Computed values

We ran vdW-DF-C09 on InCu₄Ca [F4̄3m] and found that its frequency of the lowest Γ-point optical mode (negative values denote imaginary frequencies) is 109.7 1/cm.
We ran r²SCAN on FeCr₃Mo₂ [R3̄m] (under an applied pressure of 8 GPa) and found that its frequency of the lowest Γ-point optical mode (negative values denote imaginary frequencies) is 136.0 1/cm.
When HgRuMo [I4mm] (at the lattice parameters of MoRuAu) is calculated with r²SCAN, the frequency of the lowest Γ-point optical mode (negative values denote imaginary frequencies) is 151.6 1/cm.
We ran HSE06 on WNb₂CN₂ [Amm2] and found that its frequency of the lowest Γ-point optical mode (negative values denote imaginary frequencies) is 165.2 1/cm.